amorphous Si–Ge–Ca–O (19.9 at.% Si, 10.1 at.% Ge, 4.9 at.% Ca and 65 at.% O) | r2SCAN+rVV10 (remark: a learned potential made the glass) | Born effective charge averaged over Ca atoms: 2.35 e | Born effective charge averaged over Ge atoms: 3.25 e | Born effective charge averaged over O atoms: -1.67 e | Born effective charge averaged over Si atoms: 3.18 e
amorphous Al53B26Na12Si9 oxide | r2SCAN+rVV10 (remark: a learned potential made the glass) | Born effective charge averaged over Al atoms: 2.67 e | Born effective charge averaged over B atoms: 2.12 e | Born effective charge averaged over Na atoms: 1.11 e | Born effective charge averaged over O atoms: -1.67 e | Born effective charge averaged over Si atoms: 3.06 e
amorphous Si–Al–Ba–O–N (34.3 at.% Si, 4.2 at.% Al, 3.3 at.% Ba, 18 at.% O and 40.1 at.% N) | r2SCAN+rVV10 (remark: a learned potential made the glass) | Born effective charge averaged over Al atoms: 2.74 e | Born effective charge averaged over Ba atoms: 2.77 e | Born effective charge averaged over N atoms: -2.34 e | Born effective charge averaged over O atoms: -2.02 e | Born effective charge averaged over Si atoms: 3.21 e
amorphous In–Zn–Al–O (29.8 at.% In, 7 at.% Zn, 4.6 at.% Al and 58.6 at.% O) | r2SCAN+rVV10 (remark: a learned potential made the glass) | Born effective charge averaged over Al atoms: 2.81 e | Born effective charge averaged over In atoms: 3.23 e | Born effective charge averaged over O atoms: -2.11 e | Born effective charge averaged over Zn atoms: 2.12 e
amorphous Si–B–O–N (28.8 at.% Si, 9.1 at.% B, 43.4 at.% O and 18.6 at.% N) | r2SCAN+rVV10 (remark: a learned potential made the glass) | Born effective charge averaged over B atoms: 2.03 e | Born effective charge averaged over N atoms: -1.99 e | Born effective charge averaged over O atoms: -1.72 e | Born effective charge averaged over Si atoms: 3.23 e
amorphous In–Sn–Zr–O (24.7 at.% In, 8.6 at.% Sn, 4.1 at.% Zr and 62.5 at.% O) | r2SCAN+rVV10 (remark: a learned potential made the glass) | Born effective charge averaged over In atoms: 3.31 e | Born effective charge averaged over O atoms: -2.20 e | Born effective charge averaged over Sn atoms: 4.06 e | Born effective charge averaged over Zr atoms: 5.05 e